Computed values

- GaCu<sub>2</sub>SmSr<sub>2</sub>O<sub>7</sub> [Ima2, No. 46]: r2SCAN Neel temperature without 4f moments 208 K, mean field temperature without 4f moments 366 K, Curie Weiss temperature without 4f moments -321 K, magnon bandwidth 424 meV, fastest magnon speed 130 km/s